When SrLa2SnO6 (R3) is calculated with HSEsol+SOC, the volume of the conventional unit cell (hexagonal axes) is 458.7 Å³, the number of atoms in the cell is 30 and the volume per atom is 15.29 Å³.

When Ce2HfN2S2 (I4/mmm) is calculated with GGA-PBEsol, the volume of the conventional unit cell (Z = 2) is 245.4 Å³.

We ran r²SCAN on SrAu2Al2 (I4/mmm) and found that its volume of the conventional unit cell is 217.2 Å³, its number of atoms in the cell is 10 and its volume per atom is 21.72 Å³.

When Ge3Hf3N8 (Pm) is calculated with PET-OMat-S+D3(BJ) (machine-learned potential), the volume of the conventional unit cell (Z = 1) is 200.8 Å³ and the volume per atom is 14.34 Å³.

When SrFe8Sc4V2O24 (P-3m1) is calculated with r²SCAN+U, the volume of the conventional unit cell is 466.8 Å³ and the number of atoms in the cell is 39.

We ran r²SCAN+rVV10 on BiMnCrS4 (P2/m) and found that its volume of the conventional unit cell is 139.0 Å³ and its number of formula units Z is 1.

We ran GGA-PBEsol on Zr2N (I4_1/amd) and found that its volume of the conventional unit cell (Z = 4) is 192.0 Å³.

We ran GGA-PBE on Ta2NbVO10 (Pm) and found that its volume of the conventional unit cell is 192.8 Å³ and its number of formula units Z is 1.

We ran SevenNet-0+D3(BJ) (machine-learned potential) on O1-NiO2 (P-3m1) and found that its volume of the conventional unit cell (Z = 1) is 29.20 Å³ and its volume per atom is 9.734 Å³.

We ran GFN1-xTB (tight binding) on 6H-SiC and found that its volume of the conventional unit cell (Z = 6) is 135.4 Å³ and its volume per atom is 11.29 Å³.

When h-ScN is calculated with GGA-PBEsol, the volume of the conventional unit cell is 52.79 Å³ and the number of atoms in the cell is 4.

When InCl2 (Pnna) is calculated with PET-OMat-S (machine-learned potential), the volume of the conventional unit cell is 823.0 Å³ and the number of formula units Z is 8.

We ran r²SCAN+U+rVV10 on Ag2Cu2Cl7 (P-1) and found that its volume of the conventional unit cell (Z = 1) is 265.6 Å³.

When MnP-type NiSi is calculated with PET-OMat-S (machine-learned potential), the volume of the conventional unit cell (Z = 4) is 96.94 Å³.

We ran r²SCAN on Ba6Ga2N6HI (Pm) and found that its volume of the conventional unit cell (Z = 1) is 394.9 Å³.

We ran BLYP on TaNb2P3 (Cc) and found that its volume of the conventional unit cell (Z = 4) is 402.4 Å³.

We ran r²SCAN on TiTa4B6 (Cmmm) and found that its volume of the conventional unit cell is 231.2 Å³, its number of formula units Z is 2 and its volume per atom is 10.51 Å³.

We ran r²SCAN+D3(BJ)-ATM on Ga2BP3 (P3m1) and found that its volume of the conventional unit cell (6 atoms) is 103.2 Å³.

We ran GGA-PBE on VGa2 (P6/mmm) and found that its volume of the conventional unit cell (3 atoms) is 44.80 Å³.

We ran PET-OMat-S (machine-learned potential) on Cu2CoSiS4 (Pc) (remark: not the ground state) and found that its volume of the conventional unit cell is 286.6 Å³ and its number of atoms in the cell is 16.

We ran r²SCAN+U on Cs2NaTi3F12 (R-3m) and found that its volume of the conventional unit cell (hexagonal axes, 54 atoms) is 915.8 Å³.

We ran CHGNet 0.3.0 (machine-learned potential) on ZrTaSiN (R3m) and found that its volume of the conventional unit cell (hexagonal axes) is 175.2 Å³, its number of formula units Z is 3 and its volume per atom is 14.60 Å³.

When CaGeSe2 (Pm) is calculated with optB86b-vdW, the volume of the conventional unit cell is 99.19 Å³, the number of atoms in the cell is 4 and the volume per atom is 24.80 Å³.

We ran LDA on Sr2TiAlO6 (Fm-3m) and found that its volume of the conventional unit cell (40 atoms) is 440.1 Å³.

We ran r²SCAN on Ga2BC2 (I4/mmm) and found that its volume of the conventional unit cell (Z = 2) is 109.1 Å³.

When InGaTe2 (P63mc) is calculated with r²SCAN+rVV10, the volume of the conventional unit cell is 264.6 Å³ and the number of formula units Z is 2.

When Pd2Zn3 (P-3m1) is calculated with GGA-PBEsol, the volume of the conventional unit cell (5 atoms) is 77.95 Å³.

We ran r²SCAN on Pt7I8Br6 (Cmce) and found that its volume of the conventional unit cell (Z = 4) is 2877 Å³ and its volume per atom is 34.25 Å³.

We ran PET-OMat-S (machine-learned potential) on Nb8Ni2GaSi (P422) and found that its volume of the conventional unit cell is 197.2 Å³, its number of formula units Z is 1 and its volume per atom is 16.43 Å³.

When LaHfNO2 (Imma) is calculated with SevenNet-l3i5 (machine-learned potential), the volume of the conventional unit cell (Z = 4) is 280.3 Å³.

We ran r²SCAN on BeH2B2O5 (C2) and found that its volume of the conventional unit cell (Z = 2) is 129.8 Å³.

We ran r²SCAN on BeCu2SnTe4 (I-42m) and found that its volume of the conventional unit cell (16 atoms) is 432.4 Å³.